HSE run on In3AsS3 [Cm, no. 8], (010) surface, 6.1 Å film finished: γ_surf = 0.4 J/m^2